Computed values

At the r2SCAN+D3(BJ) level, orthorhombic WTiMo2S8 (space group Imm2, orthorhombic) (+0.8% [001] uniaxial strain) shows a longest Mo–neighbour distance in the first coordination sphere of 2.420 Å and a mean strain normal to the load axis of -0.147 %.